compound & method & remark & result \\
\hline
silicon tantalum oxynitride glass (Ta/(Si+Ta) = 0.14, N/(N+O) = 0.07) & HSE & a learned potential made the glass & theoretical electronic band gap taking tail states into account 4.325 eV \\
Si0.5Y0.41Al0.09O1.75 glass & HSE & a learned potential made the glass & theoretical electronic band gap taking tail states into account 5.677 eV \\
silicon lanthanum aluminum oxynitride glass (La/(Si+La+Al) = 0.35, Al/(Si+La+Al) = 0.23, N/(N+O) = 0.14) & HSE & a learned potential made the glass & theoretical electronic band gap taking tail states into account 4.428 eV \\
silicon tantalum strontium oxynitride glass (Ta/(Si+Ta+Sr) = 0.36, Sr/(Si+Ta+Sr) = 0.05, N/(N+O) = 0.22) & HSE & a learned potential made the glass & theoretical electronic band gap taking tail states into account 3.538 eV \\
amorphous Si68Ta32 oxide & HSE & a learned potential made the glass & theoretical electronic band gap taking tail states into account 5.311 eV \\
lanthanum silicon oxynitride glass (Si/(La+Si) = 0.44, N/(N+O) = 0.11) & HSE & a learned potential made the glass & theoretical electronic band gap taking tail states into account 4.695 eV \\
Hf–Si–N–O glass (18.2 at.% Hf, 18.2 at.% Si, 18.2 at.% N and 45.5 at.% O) & r²SCAN & a learned potential made the glass & theoretical tail-to-tail band gap 3.43 eV \\